First-principles data

ZrTiMo (space group Imma) was studied in r2SCAN meta-GGA, where its unit cell volume equals 221.6 Å³ and its number of atoms in the cell equals 12.
KEuPSe4 (space group P21/m) was studied in r2SCAN0, where its unit cell volume (Z = 2) equals 421.3 Å³.
Within r2SCAN meta-GGA, In2Ga3As3P2 (space group R3m) is found to have a unit cell volume (hexagonal axes) of 718.8 Å³ and a number of formula units Z of 3.
Al3GaP2Bi2 (space group C2) was studied in PBEsol+D3(BJ), where its unit cell volume equals 394.8 Å³ and its number of formula units Z equals 2.
fcc tin was studied in DFT (PBEsol) (remark: doubtful: the k-mesh, or the interpolation on it, may be too coarse), where its unit cell volume equals 105.7 Å³ and its number of atoms in the cell equals 4.
Nb2VRu3 (space group Pmma) was studied in r2SCAN+rVV10, where its unit cell volume equals 178.3 Å³ and its number of formula units Z equals 2.
Ce7Ga (space group Fm-3m) was studied in r2SCAN meta-GGA, where its unit cell volume equals 796.2 Å³ and its number of formula units Z equals 4.
Within r2SCAN+rVV10, FrNpS2 (space group P63/mmc) is found to have a unit cell volume of 249.1 Å³ and a number of atoms in the cell of 8.